Calculated properties

r2SCAN gives Ge1 Ni3 (No. 139) a hyperbolic spectral bandwidth Δ(ħω) of 0.00 eV and an average imaginary part of the interband relative permittivity (800–2500 nm) of 38.